Simulation summary

HfSi/amorphous HfO2 by DFT (r2SCAN) (remark: a learned potential made the glass) -> vacuum work function of the separated metal slab 3.59 eV, work of adhesion W_ad for rigid separation 2.55 J/m²
crystalline TiZrC2/amorphous HfSiO4, with 4.5 O/nm² at the interface by DFT (r2SCAN) (remark: a learned potential made the glass) -> vacuum work function of the separated metal slab 4.560 eV
crystalline Ir/amorphous HfSiO4, with 4.5 O/nm² at the interface by DFT (r2SCAN) (remark: a learned potential made the glass) -> vacuum work function of the separated metal slab 5.998 eV, work of adhesion W_ad for rigid separation 0.891 J/m²
NbOs on amorphous ZrO2 by DFT (r2SCAN) (remark: a learned potential made the glass) -> vacuum work function of the separated metal slab 3.912 eV, work of adhesion W_ad for rigid separation 3.212 J/m²
Ir3Ti/amorphous Al2O3 by DFT (r2SCAN) (remark: a learned potential made the glass) -> vacuum work function of the separated metal slab 4.30 eV, work of adhesion W_ad for rigid separation 1.94 J/m²
largely disordered Sc3Tl on amorphous HfO2 by DFT (r2SCAN) (remark: a learned potential made the glass) -> vacuum work function of the separated metal slab 3.163 eV, work of adhesion W_ad for rigid separation 4.087 J/m²
crystalline Ta3Pt/amorphous ZrO2, with 2 O/nm² at the interface by DFT (r2SCAN) (remark: a learned potential made the glass) -> vacuum work function of the separated metal slab 4.851 eV, work of adhesion W_ad for rigid separation 3.991 J/m²
crystalline V3WN4/amorphous HfO2, with 7 O/nm² at the interface by DFT (r2SCAN) (remark: a learned potential made the glass) -> vacuum work function of the separated metal slab 6.546 eV
crystalline Ti3WN4/amorphous Al2O3, with 7 O/nm² at the interface by DFT (r2SCAN) (remark: a learned potential made the glass) -> vacuum work function of the separated metal slab 5.896 eV
crystalline Hf3MoC4/amorphous HfSiO4, with 2 O/nm² at the interface by DFT (r2SCAN) (remark: a learned potential made the glass) -> vacuum work function of the separated metal slab 5.206 eV, work of adhesion W_ad for rigid separation 2.326 J/m²
crystalline Cu3Ta/amorphous Al2O3 by DFT (r2SCAN) (remark: a learned potential made the glass) -> vacuum work function of the separated metal slab 4.278 eV, work of adhesion W_ad for rigid separation 2.311 J/m²
V3Al/amorphous HfO2 by DFT (r2SCAN) (remark: a learned potential made the glass) -> vacuum work function of the separated metal slab 3.989 eV, work of adhesion W_ad for rigid separation 2.564 J/m²